Calculated properties

Formula, Symmetry, Case, Functional, Computed smallest valence-to-conduction band gap at the same k-point [eV], experiment
zinc titanium oxide (Zn₂TiO₄), Imma, -, DFT-HSE06, 3.396, "Zn2TiO4 (cubic inverse spinel, Fd-3m): optical gap 3.56 eV (direct Tauc plot, phase assigned within multiphase powder, diffuse reflectance Tauc plot)"
scandium yttrium nitride (Sc₂YN₃), P-3m1, -, DFT-HSE06, 1.794, -
α-CF4, C2/c, at 0.5 GPa, DFT (LDA), 12.15, -
ordered Mo₀.₇₅W₀.₂₅O₃, Cm, "+2.4% biaxial strain in the (001) plane, other dimensions held", DFT-HSE06, 2.827, -
YBiSbInO6, R3, at 2 GPa, GW (G0W0 from HSE06), 4.653, -
Al₃As₂Sb, I-4m2, "-4.5% biaxial strain in the (001) plane, other dimensions held", DFT-PBEsol, 1.221, -
calcium magnesium oxide (Ca₃MgO₄), Pmmm, -, DFT-PBEsol, 3.929, -
yttrium gold sulfide (YAuS₂), P2/m, -, HISS, 2.265, -